Simulation summary

r2SCAN meta-GGA predicts that Li₂Ni₁₂P₇ [#174] has an incompressibility of 169 GPa.
r2SCAN meta-GGA predicts that RhNbO₄ [#109] has an incompressibility of 240 GPa.
r2SCAN meta-GGA predicts that Ca₅AgZn₂ [#140] has an incompressibility of 30 GPa.
r2SCAN meta-GGA predicts that Pd₃Pt₄In₂ [#12] has an incompressibility of 197 GPa.
r2SCAN meta-GGA predicts that LaAlSi [I41md] has an incompressibility of 82 GPa.
r2SCAN meta-GGA predicts that InAl₂CrSe₆ [#15] has an incompressibility of 63 GPa.
r2SCAN meta-GGA gives YPdGa6 [P4/mmm] an incompressibility of 89 GPa.
r2SCAN meta-GGA predicts that YScAl₆ [#187] has an incompressibility of 80 GPa.
r2SCAN meta-GGA predicts that YScRh4Ga2 [P4/mmm] has an incompressibility of 165 GPa.
r2SCAN meta-GGA gives ScAuAl [Pnma] an incompressibility of 115 GPa.
GGA-PBEsol gives InAl₄P₃As₂ [#160] an incompressibility of 76 GPa.
r2SCAN meta-GGA predicts that TiNb₂Ga₂ [#127] has an incompressibility of 163 GPa.
r2SCAN meta-GGA gives ScTi₂NbN₄ [#10] an incompressibility of 282 GPa.
r2SCAN meta-GGA gives MnRuGe [C2/m] an incompressibility of 169 GPa.
r2SCAN meta-GGA predicts that Ca₂Rh₂In [#127] has an incompressibility of 79 GPa.
r2SCAN meta-GGA predicts that Ba₂UCrO₆ [#225] has an incompressibility of 152 GPa.
GGA-PBEsol gives NiAs-type NiBi [#194] an incompressibility of 107 GPa.
SevenNet-0 (machine-learned potential) predicts that Cd₄HgO₅ [#87] has an incompressibility of 128 GPa.
r2SCAN meta-GGA gives Y₂CoAl₃ [#194] an incompressibility of 87 GPa.
r2SCAN meta-GGA predicts that NaNiSbO4 [Imma] has an incompressibility of 119 GPa.
r2SCAN meta-GGA predicts that Be₆AsP₃ [#164] has an incompressibility of 89 GPa.
r2SCAN meta-GGA gives NiAuF [Pmn21] an incompressibility of 67 GPa.
When AlPO4 (α-quartz type, P3121) is measured, the bulk modulus is 29.3 GPa (298 K, adiabatic, Hill average from single-crystal constants, ultrasonic pulse). r2SCAN meta-GGA predicts that AlPO₄ [#12] has an incompressibility of 189 GPa.
GGA-PBEsol predicts that CoPt [#129] has an incompressibility of 259 GPa.
GGA-PBEsol gives AgCu2 [P63/mmc] an incompressibility of 145 GPa.
r2SCAN+U predicts that Li₂Mn(CO₃)(PO₄) [#2] has an incompressibility of 61 GPa.
When RuO2 (Pa-3) is measured, the bulk modulus is 399 GPa (cubic Pa-3). r2SCAN+D3 predicts that RuO₂ [#205] has an incompressibility of 269 GPa.
r2SCAN meta-GGA gives YMgAl [#189] an incompressibility of 60 GPa.
r2SCAN meta-GGA gives GeB₄O₇ [#31] an incompressibility of 139 GPa.
r2SCAN+rVV10 gives La₂FeC [#71] an incompressibility of 45 GPa.
r2SCAN meta-GGA predicts that Sc₂CoNi [#123] has an incompressibility of 109 GPa.
GFN1-xTB (tight binding) predicts that SnCSi₆ [#8] has an incompressibility of 75 GPa.